First-principles data

Compound  Symmetry  Method  Current weighted mean free path at 300 K [nm]  Currents spin polarisation towards the majority [%]
YMnC2  Cmcm  PBEsol  7.1  38